Formula	Space group	Theory	Unit cell volume [Å³]	Number of atoms in the cell	Volume per atom [Å³]
CaNiCuSi2	I-4m2, no. 119	PET-OMat-S (machine-learned potential)	157.8	10	15.78